Calculated properties

| crystal | symmetry | system | theory | median free path (heat carriers) [nm] | median speed (heat carriers) [km/s] | median lifetime (heat carriers) [ps] |
|---|---|---|---|---|---|---|
| hexagonal Sn3BaO4 | P-62c, no. 190 | for T = 300 K | r2SCAN meta-GGA | 41 | 2.1 | 21 |
| rock salt KCl | - | for T = 300 K | r2SCAN+rVV10 | 13 | 2.5 | 4.1 |
| triclinic ZnAs | P-1, no. 2 | for T = 300 K | r2SCAN meta-GGA | 28 | 2.2 | 13 |
| LiVP2O7 | P21 | at 600 K | r2SCAN+U | 23 | 3.6 | 5.2 |
| Mg8Mn3O11 | R-3m | at 600 K | r2SCAN+U | 3.9 | 3.8 | 1.0 |
| trigonal NiSbAsO6 | P-31c, no. 163 | for T = 300 K | r2SCAN+U | 64 | 3.6 | 14 |
| rhombohedral CoLa2Ba2Te2O12 | R-3, no. 148 | for T = 300 K | r2SCAN+U | 31 | 2.6 | 9.7 |
| monoclinic Sb2AsSe2 | C2/m, no. 12 | for T = 300 K | r2SCAN+rVV10 | 23 | 1.7 | 14 |
| monoclinic CuTm2B4O10 | P2_1/c, no. 14 | for T = 600 K | r2SCAN meta-GGA | 26 | 3.4 | 7.4 |
| tetragonal AlNaH4 | I4_1/a, no. 88 | for T = 300 K | r2SCAN meta-GGA | 6.6 | 2.9 | 2.5 |
| matlockite-type BaIF | - | for T = 600 K | r2SCAN+rVV10 | 4.7 | 1.7 | 2.8 |
| rhombohedral LaNaSe2 | R-3m, no. 166 | for T = 300 K | r2SCAN+rVV10 | 19 | 1.8 | 9.9 |